Crystal, Symmetry, Method, Result
triclinic C24H22O12P4Rb2, P-1, r2SCAN+rVV10, E_f -0.68 eV/atom
CsCl-type CoGa, -, HSE06, DOS within ~0.2 eV of EF 0.270 states/eV per atom; avg. Fermi velocity vF 3.713 10⁵ m/s